First-principles data

| Formula | Space group | System | Theory | Remark | Result |
|---|---|---|---|---|---|
| La2PtZn2 | C2/m | - | r2SCAN | - | theoretical E_gap with SO coupling 0.00 eV |
| Dy₂O₄SeSi | Pbcm, No. 57 | - | r2SCAN | - | ε_∞ 4.79; ε_ion 14.0; refractive index 2.19; birefringence magnitude 0.024; reflectance R (hν < E_g) 0.139; α_el 14.9 Å³ per formula unit |
| Ti4WC4 | I4/m | - | r2SCAN | - | enthalpy of formation -0.9 eV atom⁻¹ |
| Cu₃HfO₅ | C2, No. 5 | - | r2SCAN | - | mass density 7.53 g/cm³; energy relative to competing phases 78 meV/atom; cohesive energy E_c 5.29 eV atom⁻¹ |
| Cl₄F₂Rb₂Ru | C2/m, No. 12 | - | r2SCAN+rVV10 | - | n(Rb 4p) per atom summed over filled states 6.0; mean energy of the filled rubidium 4p states measured from the valence band edge -9.48 eV; n(Ru 4d) per atom summed over filled states 6.0; mean energy of the filled ruthenium 4d states measured from the valence band edge -3.57 eV; n(Cl 3p) per atom summed over filled states 5.5; mean energy of the filled chlorine 3p states measured from the valence band edge -2.60 eV |
| ordered Hf₀.₅Ti₀.₅O₂ | P-1, No. 2 | (-111) facet, top layer O, then O and O | r2SCAN | - | surface energy σ 1.1 J/m2 |
| C2/m NbTe2(10-1) on F-43m CdSe(110) | - | - | r2SCAN+rVV10 | this method failed a lab check: work of separation | interfacial work of separation 0.153 J/m2 |
| CuIrS2 | R-3m | - | HSE06 | - | theoretical band gap 2.0 eV |